Y2Ge3O9 in P63/m; DFT (r2SCAN); magnetic moment per formula unit: 0.00 μB
tetragonal V₃Fe₂ in P4/mmm; DFT (r2SCAN) (remark: doubtful); magnetic moment per formula unit: 1.43 μB
triclinic Mn₃HgTe₄ in P1; DFT-PBEsol; magnetic moment per formula unit: 0.00 μB
Ti2WCo in Cmmm; DFT (r2SCAN); magnetic moment per formula unit: 0.32 μB
orthorhombic KLuZnSe₃ in Cmcm; hybrid DFT (HSE06); magnetic moment per formula unit: 0.00 μB
trigonal HfZr₂Co₃ in P-3m1; DFT (r2SCAN) (remark: doubtful; another spin order may be lower); magnetic moment per formula unit: 2.9 μB
hexagonal Co₃Pd in P-6m2; WC; magnetic moment per formula unit: 5.39 μB
tetragonal MnFe₂PtCo₂ in P4mm; DFT-PBEsol (remark: doubtful); magnetic moment per formula unit: 0.00 μB
hexagonal TbRu₃B₂ in P6/mmm; DFT (r2SCAN) (remark: 4f moments left out); magnetic moment per formula unit: 0.00 μB
hexagonal ErCuGe in P6₃mc; DFT-PBEsol (remark: 4f moments left out); magnetic moment per formula unit: 0.00 μB
cubic HgSc₂O₄ in Fd-3m; hybrid DFT (HSE06); magnetic moment per formula unit: 0.00 μB
orthorhombic Y₃MnO₆ in Cmc2₁; DFT (r2SCAN) (remark: other calculations of this phase find no net moment); magnetic moment per formula unit: 4.0 μB